With r²SCAN, we obtain for LaOF in P-62m, No. 189 a unit cell volume (9 atoms) of 131.3 Å³. With r2SCAN+D4, we obtain for ZrAl2Te4 in P-3m1, No. 164 a unit cell volume of 213.4 Å³, a number of formula units Z of 1 and a volume per atom of 30.49 Å³. Calculations on AcCd2Al2 in I4/mmm with r²SCAN yield a unit cell volume of 242.4 Å³ and a number of formula units Z of 2. Calculations on Al3Pd7 in C2/m, No. 12 with SevenNet-l3i5 (machine-learned potential) yield a unit-cell volume of 298.2 Å³ and a number of atoms in the cell of 20. With r²SCAN, we obtain for NbTiGe2Si2 in C2, No. 5 a unit cell volume (Z = 2) of 181.8 Å³ and a volume per atom of 15.15 Å³. With GGA-PBEsol, we obtain for Rh2Ru2NdB4 in P-4, No. 81 a volume of the conventional unit cell of 221.9 Å³ and a number of atoms in the cell of 18. Calculations on sphalerite-type CdTe with r2SCAN+D4 yield a volume of the unit cell (8 atoms) of 278.7 Å³. Calculations on Ba6Sb3P in P21/c with r2SCAN+rVV10 yield a unit cell volume of 899.0 Å³ and a number of formula units Z of 2. With PBE+U, we obtain for tetragonal TiPbO3 in P4mm, No. 99 a unit cell volume of 70.30 Å³, a number of formula units Z of 1 and a volume per atom of 14.06 Å³. With GGA-PBEsol, we obtain for HgLi9 in R-3m, No. 166 a cell volume V (hexagonal axes) of 555.6 Å³ and a number of atoms in the cell of 30. Calculations on PtCuLa2O6 in P21/m, No. 11 with r2SCAN+U yield a conventional cell volume of 504.0 Å³, a number of atoms in the cell of 40 and a volume per atom of 12.60 Å³. Calculations on hexagonal NbSi2 with OFR2 yield a conventional cell volume (9 atoms) of 130.5 Å³. With r²SCAN, we obtain for Ga3CuTm in I4mm, No. 107 a conventional cell volume (Z = 2) of 171.7 Å³. With MACE-MPA-0 (machine-learned potential), we obtain for WHfSi4 in F222, No. 22 a unit cell volume of 354.5 Å³ and a number of atoms in the cell of 24. With PBEsol+U, we obtain for NiCaBr6 in R-3, No. 148 a unit cell volume (hexagonal axes) of 613.6 Å³ and a number of atoms in the cell of 24. With AM05, we obtain for L21 InNi2Ti a unit cell volume (16 atoms) of 219.5 Å³. Calculations on CuYMg in P-62m, No. 189 with HSEsol yield a unit cell volume (Z = 3) of 189.7 Å³. Calculations on K3Au3As2 in R-3m with PET-OMat-S (machine-learned potential) yield a unit cell volume (hexagonal axes) of 702.0 Å³ and a number of atoms in the cell of 24. With rVV10, we obtain for Kr in Fm-3m, No. 225 a unit cell volume (4 atoms) of 169.3 Å³. Calculations on PtLaAs in I41md, No. 109 with r²SCAN yield a conventional cell volume (12 atoms) of 272.9 Å³. With GGA-PBE, we obtain for Cs2Te in Pnma, No. 62 a volume of the unit cell of 657.1 Å³, a number of formula units Z of 4 and a volume per atom of 54.76 Å³. With PET-OMat-S (machine-learned potential), we obtain for HfTiC2 in C2/m a volume of the conventional unit cell of 182.8 Å³ and a number of formula units Z of 4. Calculations on Zn3MgCd4Te8 in I-4m2, No. 119 with GGA-PBEsol yield a unit cell volume of 1005 Å³ and a number of atoms in the cell of 32. With r²SCAN, we obtain for ZnSrOS in Pbca, No. 61 a conventional cell volume of 624.3 Å³, a number of atoms in the cell of 32 and a volume per atom of 19.51 Å³. With SevenNet-l3i5 (machine-learned potential), we obtain for hexagonal close-packed Ru a conventional cell volume of 27.89 Å³, a number of atoms in the cell of 2 and a volume per atom of 13.94 Å³. With r²SCAN, we obtain for PdAg3 in Pm-3m, No. 221 a unit cell volume of 66.39 Å³ and a number of atoms in the cell of 4. With MACE-MPA-0 (machine-learned potential), we obtain for ZrSiC2 in P63mc, No. 186 a unit cell volume (Z = 2) of 108.1 Å³ and a volume per atom of 13.51 Å³. With GGA-PBEsol, we obtain for SbAl2P3 in P3m1, No. 156 a volume of the conventional unit cell of 139.7 Å³ and a number of atoms in the cell of 6. Calculations on NiNa3H5 in P4/nmm, No. 129 with r²SCAN yield a unit cell volume of 196.0 Å³ and a number of atoms in the cell of 18. With r²SCAN, we obtain for PbFe7 in I4/mmm, No. 139 a cell volume V (Z = 2) of 211.2 Å³ and a volume per atom of 13.20 Å³. Calculations on CoLa2Ba2Te2O12 in R-3, No. 148 with r2SCAN+U yield a volume of the unit cell (hexagonal axes) of 786.0 Å³ and a number of formula units Z of 3. Calculations on ZrBaN2 in P4/nmm, No. 129 with GGA-PBEsol yield a conventional cell volume of 142.5 Å³ and a number of formula units Z of 2.